Simulation summary

Compound & Theory & Result \\
\hline
Fd-3m ZnGa2O4(100) on P4mm BaTiO3(100) & r2SCAN+rVV10 & shortest distance across 1.85 Å; interface dipole -0.127 eV \\
Pm-3m YPd3(100) deposited on Fm-3m CaS(100) & r2SCAN+rVV10 & shortest distance across 2.77 Å; interface dipole 0.93 eV \\
Pm-3m ScRh3(100) deposited on Fm-3m BaO(100), lattice match 2 & r2SCAN+rVV10 & shortest distance across 1.98 Å; interface dipole 2.63 eV \\
Fm-3m TiN(100) deposited on F-43m Li2AgSb(100) & r2SCAN+rVV10 & shortest distance across 1.97 Å; interface dipole -0.298 eV \\
Fd-3m NdPt2(111) deposited on P-3m1 La2O2S(0001) & r2SCAN+rVV10 & shortest distance across 2.19 Å \\
P63/mmc Mg(0001) on R-3m KYS2(0001) & r2SCAN+rVV10 & shortest distance across 3.81 Å; interface dipole 1.74 eV \\
Pnma HfSi(001) on P41212 SiO2(100) & r2SCAN+rVV10 & shortest distance across 1.93 Å \\
P3121 BeF2(10-10) deposited on P42/mnm MgF2(100) & r2SCAN+rVV10 & shortest distance across 1.59 Å \\
P63/mmc Pt2Si3(0001) deposited on C2/m Al2O3(100) & r2SCAN+rVV10 & shortest distance across 2.64 Å; interface dipole 0.51 eV \\
P4/mmm FeNi(101) deposited on R-3c Ga2O3(0001) & r2SCAN+rVV10 & shortest distance across 2.12 Å; interface dipole 0.46 eV \\
P3221 SiO2(10-10) deposited on Cmc21 Si2N2O(100), lattice match 2 & r2SCAN+rVV10 & shortest distance across 1.61 Å \\
Fm-3m CaS(100) deposited on P-43m Cu3TaS4(100) & r2SCAN+rVV10 & shortest distance across 2.18 Å \\